Simulation summary

Sc3Cu2Zn (space group P4/mmm, no. 123) by SG4 -> cell volume V (6 atoms) 103.1 Å³, volume per atom 17.18 Å³